Simulation summary

compound; symmetry; case; method; remark; result
ceria (CeO2); Fm-3m; interstitial H; HSE; -; "transition level above valence band (+1/0) 2.89 eV; transition level below conduction band (+1/0) 0.62 eV"
Au(SeO3)Cl; P-1, No. 2; S_Cl, Wyckoff site 2i, x = 0.27, y = 0.2, z = 0.43; r2SCAN+rVV10 with HSE06 band edges; -; "transition level above valence band (+1/0) 1.06 eV; transition level below conduction band (+1/0) 1.69 eV; transition level above valence band (0/-1) 2.41 eV; transition level below conduction band (0/-1) 0.35 eV"
Ag2In2Se3S; C2; Cr on In's site; r2SCAN+rVV10 with HSE06 band edges; -; "transition level above valence band (+1/0) 0.49 eV; transition level below conduction band (+1/0) 0.67 eV"
tetragonal PTO; -; Pb_i; r2SCAN with HSE06 band edges; further charges may be stable; "transition level above valence band (+4/+3) 0.93 eV; transition level below conduction band (+4/+3) 2.13 eV; transition level above valence band (+3/+2) 1.13 eV; transition level below conduction band (+3/+2) 1.93 eV; transition level above valence band (+2/+1) 2.67 eV; transition level below conduction band (+2/+1) 0.40 eV"
h-BN; P63/mmc; Ca on B's site; DD-RSH-CAM; -; "transition level above valence band (+1/0) 2.00 eV; transition level below conduction band (+1/0) 4.73 eV; transition level above valence band (0/-1) 3.01 eV; transition level below conduction band (0/-1) 3.73 eV"
Pb2ZrTiO6; R3m; interstitial Co; DD-RSH-CAM; further charges may be stable; "transition level above valence band (+4/+3) 0.17 eV; transition level below conduction band (+4/+3) 4.20 eV; transition level above valence band (+3/+2) 1.68 eV; transition level below conduction band (+3/+2) 2.69 eV; transition level above valence band (+2/+1) 2.93 eV; transition level below conduction band (+2/+1) 1.43 eV"
Sm3Au3Bi4; I-43d, No. 220; Zr_Sm; r2SCAN+rVV10 with HSE06 band edges; 4f levels left out; "transition level above valence band (+1/0) 0.77 eV; transition level below conduction band (+1/0) 0.00 eV"
monoclinic HfO2; P21/c; interstitial N next to interstitial N; HSE; -; "transition level above valence band (-1/-2) 3.39 eV; transition level below conduction band (-1/-2) 2.30 eV"
ordered Mg0.25Hg0.25Cd0.5S; I-42m, No. 121; Li_Cd; r2SCAN+rVV10 with HSE06 band edges; further charges may be stable; "transition level above valence band (+1/-1) 0.35 eV; transition level below conduction band (+1/-1) 1.86 eV"
cubic antiperovskite Ca3GeO; Pm-3m, No. 221; V_Ca; r2SCAN with HSE06 band edges; -; "transition level above valence band (0/-1) 0.00 eV; transition level below conduction band (0/-1) 0.48 eV; transition level above valence band (-1/-2) 0.01 eV; transition level below conduction band (-1/-2) 0.47 eV"
Sr2ZnS3; Pnma, No. 62; N_S, on the 4c site with fractional coordinates (0.01, 0.25, 0.4); r2SCAN with HSE06 band edges; -; "transition level above valence band (+3/+2) 0.27 eV; transition level below conduction band (+3/+2) 3.11 eV; transition level above valence band (0/-1) 1.32 eV; transition level below conduction band (0/-1) 2.06 eV"
yttrium carbodiimide (Y2(CN2)3); R-3c, No. 167; H_i; HSE; -; "transition level above valence band (+1/-1) 3.07 eV; transition level below conduction band (+1/-1) 2.15 eV"